First-principles data

Within DFT-PBE, KTaSe3 (Pm-3m) is found to have a cell volume (5 atoms) of 134.5 Å³ and a volume per atom of 26.90 Å³. NaSbTe2 (P4mm) was studied in DFT-PBEsol, where its volume of the conventional unit cell equals 122.7 Å³ and its number of atoms in the cell equals 4.